1. V3MgO6 [No. 1], transition: Curie: r2SCAN+U fit to orders, mean field mean-field Curie temperature by the fit to orders 226 K
2. Li4Fe3F12 [C2], transition: Curie: r2SCAN+U fit to orders mean-field Curie temperature by the fit to orders 123 K
3. CrVMoO6 [Pmn21], transition: Curie: r2SCAN+U fit to orders, mean field mean-field Curie temperature by the fit to orders 284 K
4. MnRbF4 [No. 55], transition: Curie: r2SCAN+U fit to orders, mean field mean-field Curie temperature by the fit to orders 129 K